DFT results

Q: What does r2SCAN give for Hf5TiIn2 (space group I4/mmm, No. 139)?
A: The DOS at the Fermi level is 0.81 per eV per atom.